DFT results

compound & symmetry & case & method & result \\
\hline
rhombohedral Bi2 Cl12 Cs4 Mn1 & R-3m, No. 166 & - & r2SCAN+U+rVV10 shifted to the HSE06 gap & n_o(589 nm) 1.93; real part of the refractive index for E ∥ c at 589 nm 1.92 \\
orthorhombic Pd2 Y1 Zn1 & Pmma, No. 51 & constrained to the YNi2Zn lattice & DFT (PBEsol) & density of states N(E) averaged over approximately E_F ± 0.2 eV 0.499 states/eV per atom \\
monoclinic Ag2 Se4 Tl2 U1 & C2/m, No. 12 & - & hybrid DFT (HSE06) & theoretical smallest direct band-gap energy E_g,dir 1.85 eV \\
hexagonal B1 F3 Mg3 O3 & P6_3/m, No. 176 & mobile electrons & r2SCAN with spin–orbit coupling & Seebeck coefficient at 300 K and a carrier concentration of 1e+18 cm⁻³ -408 μV/K; Seebeck coefficient at 300 K and a carrier concentration of 1e+19 cm⁻³ -217 μV/K; Seebeck coefficient at 300 K and a carrier concentration of 1e+20 cm⁻³ -70 μV/K \\